Simulation summary

Compound & Symmetry & Theory & Cell volume V [Å³] & Number of formula units Z \\
\hline
CdI2-type titanium(II) chloride & No. 164 & PBE & 73.35 & 1 \\